First-principles data

1. CuTeBr in P4122: optB86b-vdW unit cell volume 323.0 Å³, number of formula units Z 4, volume per atom 26.92 Å³
2. TiAl4 in I4/m: HSE unit cell volume 160.2 Å³, number of formula units Z 2
3. ordered In0.2Al0.8N in I-4: r²SCAN volume of the conventional unit cell 225.4 Å³, number of atoms in the cell 20
4. C3H12B5NO10 in P-1: r²SCAN+rVV10 unit cell volume (62 atoms) 530.7 Å³
5. Bi4Fe2O9 in R3: r²SCAN+rVV10 cell volume (hexagonal axes, 135 atoms) 2036 Å³
6. Mo2TiNbN4 in Pmmm: GGA-PBEsol unit-cell volume (8 atoms) 79.12 Å³
7. NbCo2Ge in Fm-3m: SCAN conventional cell volume 209.8 Å³, number of formula units Z 4
8. cubic perovskite BaPbO3: r²SCAN volume of the unit cell 79.03 Å³, number of atoms in the cell 5
9. KScO2 in R3m: r²SCAN unit cell volume (hexagonal axes) 165.7 Å³, number of formula units Z 3, volume per atom 13.81 Å³
10. ordered Cd0.25Zn0.75O in Pm: MACE-MPA-0 (machine-learned potential) unit cell volume 107.6 Å³, number of atoms in the cell 8
11. Hf2ZrC3 in P-3m1: r²SCAN unit cell volume 76.14 Å³, number of atoms in the cell 6, volume per atom 12.69 Å³
12. WSi2C3 in Imm2: r²SCAN+SOC unit-cell volume 134.5 Å³, number of formula units Z 2
13. NbW6 in Fmmm: GFN1-xTB (tight binding) cell volume V 473.5 Å³, number of atoms in the cell 28
14. HfZrTi2Cr2Ru2 in P-4m2: r²SCAN (remark: doubtful) unit cell volume 128.3 Å³, number of formula units Z 1
15. Ba4Pt4Zn3Cd in Imm2: PET-MAD-S 1.6 (machine-learned potential) conventional cell volume (24 atoms) 637.1 Å³, volume per atom 26.54 Å³
16. NaGeTe2 in P2/m: r²SCAN unit-cell volume 264.4 Å³, number of formula units Z 2